Task: estimate the r2SCAN+rVV10 result for Ba6Te3Se2S (space group C2/m, monoclinic) (T = 300 K).
Answer: force from third-order IFCs as % of that from second-order IFCs at classical thermal displacements 20, percentage contribution of four-phonon processes to the scattering of heat-carrying phonons 10 and Wigner coherence term as a percentage of total κ_L 5

Task: estimate the r2SCAN+rVV10 result for NaDySe2 (space group R-3m, rhombohedral) (T = 600 K).
Answer: force from third-order IFCs as % of that from second-order IFCs at classical thermal displacements 29, percentage contribution of four-phonon processes to the scattering of heat-carrying phonons 18 and Wigner coherence term as a percentage of total κ_L 9